Simulation summary

At the r²SCAN level, orthorhombic LaPt2Ga3 (space group Cmcm) shows an energy above the convex hull of 115 meV atom⁻¹, an E_coh of 4.83 eV per atom, a Fermi-level density of states of 0.35 per eV per atom, a bare electronic specific heat coefficient γ of 4.92 mJ/(mol K²), a crystal density of 10.89 g/cm³ and a heat of formation with spin-orbit effects included of -0.847 eV per atom.
At the PBEsol+DMFT level, Ta5Rh (space group P4/mmm) shows an electronic specific-heat coefficient γ of 12.450 mJ/(mol K²).
According to r²SCAN, cubic Nb2CrFe (space group Fm-3m) has an energy above the convex hull of 132 meV atom⁻¹, an E_coh of 5.14 eV per atom, a Fermi-level density of states of 0.50 per eV per atom, a bare electronic specific heat coefficient γ of 4.68 mJ/(mol K²) and a crystal density of 8.42 g/cm³.
According to PBEsol+DMFT, trigonal HfTiVS6 (space group P312) has an electronic specific-heat coefficient γ of 37.404 mJ/(mol K²).
At the r²SCAN level, Pd5CuAl6 (space group Cmmm) shows an energy above the convex hull of 24 meV atom⁻¹, an E_coh of 4.62 eV per atom, a Fermi-level density of states of 0.26 per eV per atom, a bare electronic specific heat coefficient γ of 7.2 mJ/(mol K²) and a crystal density of 7.48 g/cm³.
According to r²SCAN, orthorhombic NbCrCo (space group Imma) has an energy above the convex hull of 120 meV atom⁻¹, an E_coh of 4.85 eV per atom, a Fermi-level density of states of 0.98 per eV per atom, a bare electronic specific heat coefficient γ of 6.90 mJ/(mol K²) and a crystal density of 8.42 g/cm³.
According to r²SCAN, harmonic, trigonal Be10O7N2 (space group P3m1) has a ratio of the frequencies just above and just below the lowest phonon gap in r2SCAN (1 for a gapless spectrum) of 1, a zero-point energy EZP from r2SCAN phonons of 117.2 meV atom⁻¹ and a r²SCAN-calculated S_vib at 298 K of 129 J/(mol K).
At the PBEsol+DMFT level, orthorhombic Ta2RuPt (space group Cmmm) (-1.6% strain applied along the [001] axis) shows an electronic specific-heat coefficient γ of 5.020 mJ/(mol K²).
According to r²SCAN, orthorhombic U2ZrS5 (space group Pnma) has a heat capacity at 50 K and constant volume of 51.2 J/(mol K), a heat capacity at 100 K and constant volume of 112.8 J/(mol K), a heat capacity at 200 K and constant volume of 167.2 J/(mol K), a heat capacity at 298 K and constant volume of 184.0 J/(mol K), a heat capacity at 600 K and constant volume of 195.2 J/(mol K) and a heat capacity at 1000 K and constant volume of 198.4 J/(mol K).
According to r²SCAN, CaPdPtIn5 (space group Imm2) has an energy above the convex hull of 74 meV atom⁻¹, an E_coh of 3.52 eV per atom, a Fermi-level density of states of 0.30 per eV per atom, a bare electronic specific heat coefficient γ of 5.60 mJ/(mol K²), a crystal density of 8.28 g/cm³ and a heat of formation with spin-orbit effects included of -0.535 eV per atom.
According to r²SCAN+rVV10, monoclinic Ca2In5Bi5 (space group C2/m) has an energy above the convex hull of 108 meV atom⁻¹, an E_coh of 2.78 eV per atom, a Fermi-level density of states of 0.29 per eV per atom, a bare electronic specific heat coefficient γ of 8.2 mJ/(mol K²), a crystal density of 7.79 g/cm³ and a heat of formation with spin-orbit effects included of -0.245 eV per atom.
At the PBEsol+DMFT level, tetragonal Mg3Rh2Cu (space group P4/mmm) shows an electronic specific-heat coefficient γ of 4.800 mJ/(mol K²).
According to r²SCAN, rhombohedral Ta4Cr9 (space group R-3m) has an energy above the convex hull of 152 meV atom⁻¹, an E_coh of 4.71 eV per atom, a Fermi-level density of states of 0.65 per eV per atom, a bare electronic specific heat coefficient γ of 20.0 mJ/(mol K²), a crystal density of 11.13 g/cm³ and a heat of formation with spin-orbit effects included of 0.145 eV per atom.
According to r²SCAN, NiSn with Cu substituted for 2 of the 10 Ni atoms and Al for 2 of the 10 Sn atoms (remark: it fails the test of stability) has a reaction volume change ΔV/V0 (elements → compound) of -7.25 %, a heat of formation (ΔH_form) of -0.2212 eV/atom and an energy relative to competing phases of 0.0882 eV/atom.
According to r²SCAN, rhombohedral Sc3Ti5N8 (space group R-3m) has a heat capacity at 50 K and constant volume of 14 J/(mol K), a heat capacity at 100 K and constant volume of 80 J/(mol K), a heat capacity at 200 K and constant volume of 216 J/(mol K), a heat capacity at 298 K and constant volume of 293 J/(mol K), a heat capacity at 600 K and constant volume of 368 J/(mol K) and a heat capacity at 1000 K and constant volume of 387 J/(mol K).
At the r²SCAN+rVV10 level, a-Hf0.6Al0.16Zr0.16Ba0.08O1.84 (remark: a learned potential made the glass) shows a vibrational entropy at 300 K of 2.39 k_B per atom and an energy of zero-point motion of 69.1 meV atom⁻¹.